Computed values

| Compound | Symmetry | Functional | Remark | Result | lab value |
|---|---|---|---|---|---|
| RbCa2NpBr8 | P2/m | r2SCAN+rVV10 | - | energy above hull 81 meV/atom; cohesive energy 3.91 eV/atom; density 4.07 g/cm³; formation energy with spin-orbit coupling -2.048 eV/atom | - |
| C6H5ClN2O | P21/c | r2SCAN+rVV10 | - | energy above hull 268 meV/atom; cohesive energy 4.98 eV/atom; density 1.65 g/cm³ | - |
| C12H14N2O10U | P-1 | r2SCAN+rVV10 | - | energy above hull 170 meV/atom; cohesive energy 5.12 eV/atom; density 2.36 g/cm³; formation energy with spin-orbit coupling -0.777 eV/atom | - |
| Ca6ClNSn2 | Fm-3m | r2SCAN+rVV10 | - | energy above hull 7 meV/atom; cohesive energy 3.85 eV/atom; density 3.41 g/cm³; formation energy with spin-orbit coupling -1.218 eV/atom | - |
| I6NaU | C2 | r2SCAN+U | - | energy above hull 35 meV/atom; density 4.67 g/cm³ | - |
| ZnBeS2 | P-4m2 | r²SCAN | - | energy above hull 32 meV/atom; cohesive energy 3.86 eV/atom; density 3.40 g/cm³ | - |
| K2HoErTe4 | P2/m | r2SCAN+rVV10 | 4f levels left out | energy above hull 0.0 meV/atom; density 5.56 g/cm³; formation energy with spin-orbit coupling -1.628 eV/atom | - |
| Ba2CsNpO5 | Immm | r2SCAN+U | - | energy above hull 0.0 meV/atom; density 6.62 g/cm³ | - |
| PbAuO2 | P-1 | r²SCAN | - | energy above hull 51 meV/atom; cohesive energy 3.70 eV/atom; density 10.45 g/cm³; formation energy with spin-orbit coupling -0.658 eV/atom | - |
| AmBa2O6Yb | C2/m | r²SCAN | One compound that might be among its lowest competing phases, Yb15AmO24 (structure by analogy, space group C2, with 40 atoms in its primitive cell), went uncalculated, so the energy above the hull may be too low | energy above hull 0.0 meV/atom | - |
| GeO2 | P1 | r²SCAN | - | energy above hull 132 meV/atom; cohesive energy 4.87 eV/atom; density 3.51 g/cm³ | GeO2 (rutile structure, P42/mnm): density 6.279 g/cm³ (298 K); GeO2 (tetragonal, P42/mnm): cohesive energy 4.9919 eV per atom (0 K) |
| AsBeBr | Cmcm | r2SCAN+rVV10 | - | energy above hull 26 meV/atom; cohesive energy 3.47 eV/atom; density 4.16 g/cm³ | - |
| CdK2O10Se2 | P-1 | r²SCAN | - | energy above hull 17 meV/atom; cohesive energy 3.52 eV/atom; density 3.49 g/cm³ | - |
| TlBi2ScO6 | R3 | r²SCAN | - | energy above hull 42 meV/atom; cohesive energy 4.53 eV/atom; density 8.63 g/cm³; formation energy with spin-orbit coupling -1.658 eV/atom | - |
| Cs2O4Rb2Rh | C2/m | r²SCAN | - | energy above hull 3 meV/atom; cohesive energy 3.46 eV/atom; density 4.85 g/cm³ | - |
| CaCoN2Sr | C2/m | r²SCAN | - | energy above hull 42 meV/atom; cohesive energy 4.35 eV/atom; density 4.17 g/cm³ | - |
| TlScS2 | R-3m | r²SCAN | - | energy above hull 0.0 meV/atom; cohesive energy 4.60 eV/atom; density 5.59 g/cm³; formation energy with spin-orbit coupling -1.553 eV/atom | - |
| Na6CoF8 | Fm-3m | r2SCAN+U | - | energy above hull 5 meV/atom; density 3.01 g/cm³ | - |
| F8InNa2Zn | P2/m | r²SCAN | - | energy above hull 40 meV/atom; cohesive energy 3.66 eV/atom; density 3.91 g/cm³ | - |
| Am3NbO6 | P21/c | r²SCAN | - | energy above hull 11 meV/atom; cohesive energy 6.12 eV/atom; density 10.53 g/cm³; formation energy with spin-orbit coupling -3.082 eV/atom | - |
| Rb2SnCl2F2 | I4/mmm | r2SCAN+rVV10 | - | energy above hull 72 meV/atom; cohesive energy 3.66 eV/atom; density 3.65 g/cm³; formation energy with spin-orbit coupling -2.291 eV/atom | - |
| Pb4Se5Sr | Immm | r2SCAN+rVV10 | - | energy above hull 6 meV/atom; cohesive energy 3.79 eV/atom; density 7.43 g/cm³; formation energy with spin-orbit coupling -0.920 eV/atom | - |
| Br2ClCsSr | P4/mbm | r2SCAN+rVV10 | - | energy above hull 46 meV/atom; cohesive energy 3.81 eV/atom; density 3.56 g/cm³ | - |
| HNaO6P2 | C2/c | r²SCAN | - | energy above hull 35 meV/atom; cohesive energy 4.84 eV/atom; density 2.24 g/cm³ | - |